[r2SCAN+rVV10] C14H21NO3Si (P-1, no. 2): m* of holes at 12° from the a-axis = 6.6 m0, hole effective mass at 11° from the normal to the ac plane = 13 m0, effective hole mass along a direction tilted 2° from the c axis = 28 m0
[PBEsol] CaSn2Te3 (P-3m1): compression modulus = 44 GPa